Computed values

SevenNet-0 (machine-learned potential) gives ZrTa2Nb3 (space group P4/mmm, #123) a lowest optical phonon at the zone centre (negative if imaginary) of 47.87 cm⁻¹.

r²SCAN+rVV10 gives W2TiMoS8 (space group P3m1) a lowest optical phonon at the zone centre (negative if imaginary) of 17.77 cm⁻¹.

r²SCAN+D3(BJ)-ATM predicts that calcium stannate (CaSnO3) (space group Cmcm, #63) (under uniaxial strain of -1% in the [100] direction) has a lowest optical phonon at the zone centre (negative if imaginary) of 91.48 cm⁻¹, a mean electronic relative permittivity of 3.893 and a long-wavelength refractive index (mean over directions) of 1.973.

DFT (PBEsol) predicts that B4PAsSb2 (space group Pmm2, #25) has a lowest optical phonon at the zone centre (negative if imaginary) of 108.3 cm⁻¹, a mean lattice thermal conductivity at 300 K of 147.4 W/(m K) and a mean lattice thermal conductivity at 300 K with a single isotope of each element of 180.1 W/(m K).

hybrid DFT (HSE06) gives europium disilicide (EuSi2) (space group P6/mmm, #191) (remark: not the ground state; doubtful: it relaxed to a cell whose proportions differ from the given one's by over 8%) a lowest optical phonon at the zone centre (negative if imaginary) of -97.29 cm⁻¹.

DFT (r2SCAN) gives GaAl4N5 (space group R3m, #160) (P = 2 GPa) (remark: doubtful: the differences between the cells may be largely numerical noise or rounding) a lowest optical phonon at the zone centre (negative if imaginary) of 112.3 cm⁻¹.

MACE-MPA-0 (machine-learned potential) gives TaMoC2 (space group P-6m2) a lowest optical phonon at the zone centre (negative if imaginary) of 140.3 cm⁻¹.

DFT (PBEsol) gives ZrTa2Ru (space group P4mm) a lowest optical phonon at the zone centre (negative if imaginary) of 119.5 cm⁻¹, a resistivity from phonons at 300 K (in the basal plane) of 12.15 μΩ cm, a resistivity from phonons at 300 K (along c) of 19.54 μΩ cm, an electron-phonon coupling constant λ of 0.428 and an electrons' mean free path at 300 K of 6.829 nm.

SOGGA11 predicts that CaAuZn3 (space group I4mm, #107) has a lowest optical phonon at the zone centre (negative if imaginary) of 43.94 cm⁻¹.

EAM (force field) gives TiPtAg2 (space group P21/m, #11) a lowest optical phonon at the zone centre (negative if imaginary) of 61.68 cm⁻¹.

MACE-MPA-0 (machine-learned potential) predicts that Na2Pd3O4 (space group Immm, #71) has a lowest optical phonon at the zone centre (negative if imaginary) of 76.98 cm⁻¹.

DFT (r2SCAN) predicts that Cd3Hg2Se5 (space group R3m, #160) ((10-10) plane strained biaxially by +0.5%) has a lowest optical phonon at the zone centre (negative if imaginary) of 17.28 cm⁻¹.

hybrid DFT (HSE06) gives Zr2N2Se (space group P63/mmc, #194) (P = 12 GPa) a lowest optical phonon at the zone centre (negative if imaginary) of 87.05 cm⁻¹.

DFT (r2SCAN) predicts that Cr5Ta (space group P6/mmm) has a lowest optical phonon at the zone centre (negative if imaginary) of 89.14 cm⁻¹.

PET-OMAD-S (machine-learned potential) gives ZrSi2C3 (space group Imm2) (-3% uniaxial strain along [010]) a lowest optical phonon at the zone centre (negative if imaginary) of 163.1 cm⁻¹.

DFT (PBEsol) gives LaY2NC2 (space group P-3m1, #164) ((0001) plane strained biaxially by +2%) a lowest optical phonon at the zone centre (negative if imaginary) of 104.9 cm⁻¹.